Calculated properties

## Al(IO3)3 (P6_3, no. 173)
DFT-r2SCAN results
volume of the conventional unit cell: 369.7 Å³
number of formula units Z: 2

## ThPd3Au4 (P4mm)
DFT-r2SCAN results
unit cell volume (Z = 1): 145.4 Å³

## SrZn2O3 (Immm, no. 71)
DFT-r2SCAN results
volume of the conventional unit cell: 147.7 Å³
number of formula units Z: 2

## TmOsH5 (Cmcm, no. 63)
DFT-r2SCAN results
cell volume V: 234.6 Å³
number of formula units Z: 4
volume per atom: 8.380 Å³

## CdI2-type MgI2
r2SCAN+D3(BJ) results
unit cell volume: 103.1 Å³
number of formula units Z: 1

## Cd3Au2Zn (P4/mmm, no. 123)
BLYP results
remark: doubtful: it relaxed to a cell whose proportions differ from the given one's by over 8%
unit cell volume: 133.4 Å³
number of formula units Z: 1

## Al3BN2P2 (P3m1, no. 156)
SevenNet-l3i5 (machine-learned potential) results
unit cell volume: 103.3 Å³
number of formula units Z: 1

## HfTiCu (P4/mmm, no. 123)
DFT-HSE06 results
cell volume: 102.9 Å³
number of atoms in the cell: 6

## Ga3AlSe4 (P3m1, no. 156)
r2SCAN+rVV10 results
conventional cell volume: 196.8 Å³
number of formula units Z: 1

## HfPt2Ge3 (Pm)
DFT-PBEsol results
volume of the conventional unit cell (6 atoms): 113.0 Å³
volume per atom: 18.83 Å³

## Ti3SiGe (Cmcm, no. 63)
DFT (LDA) results
conventional cell volume (Z = 4): 314.9 Å³

## TiWO5 (I4mm)
DFT-PBEsol results
unit cell volume (14 atoms): 243.5 Å³

## ilmenite CdTiO3
MACE-MPA-0 (machine-learned potential) results
unit cell volume (hexagonal axes): 367.4 Å³
number of atoms in the cell: 30
volume per atom: 12.25 Å³

## TeAsBr (P3m1, no. 156)
r2SCAN+D4 results
volume of the unit cell (Z = 1): 86.70 Å³

## InGa6Sb7 (R3, no. 146)
DFT-r2SCAN results
volume of the unit cell (hexagonal axes): 1246 Å³
number of formula units Z: 3
volume per atom: 29.66 Å³

## InRhS3 (R3c, no. 161)
r2SCAN+rVV10 results
unit cell volume (hexagonal axes): 561.6 Å³
number of formula units Z: 6

## ZrTaAl2 (P4/mmm, no. 123)
PET-OMAD-S (machine-learned potential) results
cell volume V (4 atoms): 69.66 Å³

## SeS2 (R-3m, no. 166)
rev-vdW-DF2 results
volume of the conventional unit cell (hexagonal axes, 9 atoms): 192.7 Å³
volume per atom: 21.42 Å³

## TaRhCu2Ni2 (Imm2, no. 44)
DFT-r2SCAN results
unit cell volume (Z = 2): 146.8 Å³

## HfTi2N3 (Immm, no. 71)
DFT-PBE results
cell volume: 125.2 Å³
number of formula units Z: 2
volume per atom: 10.43 Å³

## CsRb3Se6 (Cm, no. 8)
DFT-PBEsol results
unit cell volume: 662.9 Å³
number of formula units Z: 2

## K2SnGeCl6 (Pm, no. 6)
DFT-PBEsol results
volume of the unit cell (10 atoms): 291.0 Å³

## ZnMg (R-3m, no. 166)
DFT-r2SCAN results
volume of the unit cell (hexagonal axes): 221.2 Å³
number of formula units Z: 6
volume per atom: 18.43 Å³

## K2NaPaBr8 (P2/m)
r2SCAN+rVV10 results
unit cell volume (12 atoms): 448.9 Å³

## Cs2FeVF6 (Fm-3m, no. 225)
r2SCAN+U results
volume of the unit cell (40 atoms): 626.0 Å³
volume per atom: 15.65 Å³

## Cs2TeCl4I2 (I4/mmm, no. 139)
DFT-PBEsol results
conventional cell volume: 644.3 Å³
number of atoms in the cell: 18

## LiCu5Ta2Te8 (P-4m2)
r2SCANh results
unit-cell volume: 447.5 Å³
number of formula units Z: 1

## Pb4Zr3TeO13 (R3m, no. 160)
r2SCAN+rVV10 results
unit cell volume (hexagonal axes, 63 atoms): 920.4 Å³
volume per atom: 14.61 Å³

## MoSn4C5 (P3m1)
r2SCAN+rVV10 results
unit-cell volume: 154.2 Å³
number of formula units Z: 1
volume per atom: 15.42 Å³

## B2 NiGa (Pm-3m)
DFT-r2SCAN results
conventional cell volume (Z = 1): 23.84 Å³

## SrP (C2/m, no. 12)
DFT-r2SCAN results
unit cell volume: 212.9 Å³
number of formula units Z: 4
volume per atom: 26.62 Å³

## TaGe (F-43m, no. 216)
DFT-PBE results
volume of the unit cell (Z = 4): 199.8 Å³
volume per atom: 24.98 Å³